Simulation summary

Ba₂PtAgN (#123) by WC -> theoretical band gap E_g 0.00 eV
GeVO(PO4) (P-1) by r2SCAN+U -> total magnetic moment per atom 0.00 Bohr magnetons per atom